Simulation summary

Al3Ru2 (I4/mmm, No. 139) by r²SCAN → real part of the dielectric constant at a wavelength of 633 nm 9.3, imaginary part of the dielectric constant at a wavelength of 633 nm 13
TaLi4O5 (I4/m, No. 87) by r²SCAN → real part of the dielectric constant at a wavelength of 633 nm 1.3, imaginary part of the dielectric constant at a wavelength of 633 nm 0.67
Ag5Mg7Ca (Imm2, No. 44) by r²SCAN → real part of the dielectric constant at a wavelength of 633 nm -18, imaginary part of the dielectric constant at a wavelength of 633 nm 6.6
TaNb14Ru (P4/mmm) by r²SCAN → real part of the dielectric constant at a wavelength of 633 nm -3.7, imaginary part of the dielectric constant at a wavelength of 633 nm 26
PdCaSb (Pnma, No. 62) by r²SCAN → real part of the dielectric constant at a wavelength of 633 nm 6.1, imaginary part of the dielectric constant at a wavelength of 633 nm 5.3
Ga2VTi (P4/mmm, No. 123) by r²SCAN → real part of the dielectric constant at a wavelength of 633 nm 3.2, imaginary part of the dielectric constant at a wavelength of 633 nm 19
Al2Au2Pd3 (C2/m, No. 12) by r²SCAN → real part of the dielectric constant at a wavelength of 633 nm -7.9, imaginary part of the dielectric constant at a wavelength of 633 nm 13
Zn3Au13 (P4mm, No. 99) by r²SCAN → real part of the dielectric constant at a wavelength of 633 nm -15, imaginary part of the dielectric constant at a wavelength of 633 nm 4.5
SnZn5Mg6 (Immm, No. 71) by r²SCAN → real part of the dielectric constant at a wavelength of 633 nm -20, imaginary part of the dielectric constant at a wavelength of 633 nm 23
NiTbGe (Pnma, No. 62) by r²SCAN → real part of the dielectric constant at a wavelength of 633 nm 2.9, imaginary part of the dielectric constant at a wavelength of 633 nm 15
Au6ScCa5 (Cmmm, No. 65) by r²SCAN → real part of the dielectric constant at a wavelength of 633 nm -5.0, imaginary part of the dielectric constant at a wavelength of 633 nm 4.6
AgRh5Sc6 (Immm, No. 71) by r²SCAN → real part of the dielectric constant at a wavelength of 633 nm -5.1, imaginary part of the dielectric constant at a wavelength of 633 nm 10
AlPd4La (Cmmm, No. 65) by r²SCAN → real part of the dielectric constant at a wavelength of 633 nm -5.3, imaginary part of the dielectric constant at a wavelength of 633 nm 18
IrFe5Si2 (P-4m2, No. 115) by r²SCAN → real part of the dielectric constant at a wavelength of 633 nm 2.0, imaginary part of the dielectric constant at a wavelength of 633 nm 26
HfAs2 (P4/nmm, No. 129) by r²SCAN → real part of the dielectric constant at a wavelength of 633 nm 7.8, imaginary part of the dielectric constant at a wavelength of 633 nm 21
Ga3NiCa2 (P63/mmc, No. 194) by r²SCAN → real part of the dielectric constant at a wavelength of 633 nm -5.7, imaginary part of the dielectric constant at a wavelength of 633 nm 21
Zr2Pd3Cu (P4mm) by r²SCAN → real part of the dielectric constant at a wavelength of 633 nm 11, imaginary part of the dielectric constant at a wavelength of 633 nm 9.9
Al6Pt4La (P-6m2, No. 187) by r²SCAN → real part of the dielectric constant at a wavelength of 633 nm -4.0, imaginary part of the dielectric constant at a wavelength of 633 nm 14
Y4RuIr3 (P4/mmm) by r²SCAN → real part of the dielectric constant at a wavelength of 633 nm -6.4, imaginary part of the dielectric constant at a wavelength of 633 nm 9.8
AlPdZr (P-62m, No. 189) by r²SCAN → real part of the dielectric constant at a wavelength of 633 nm 1.2, imaginary part of the dielectric constant at a wavelength of 633 nm 29
CaPdPtGe2 (P4/nmm) by r²SCAN → real part of the dielectric constant at a wavelength of 633 nm -13, imaginary part of the dielectric constant at a wavelength of 633 nm 13
Zr5Pb3P (P63/mcm) by r²SCAN → real part of the dielectric constant at a wavelength of 633 nm 5.5, imaginary part of the dielectric constant at a wavelength of 633 nm 22
PbAgTb (P63mc, No. 186) by r²SCAN → real part of the dielectric constant at a wavelength of 633 nm 7.8, imaginary part of the dielectric constant at a wavelength of 633 nm 31
IrPd3Pt4 (I4/mmm) by r²SCAN → real part of the dielectric constant at a wavelength of 633 nm -24, imaginary part of the dielectric constant at a wavelength of 633 nm 23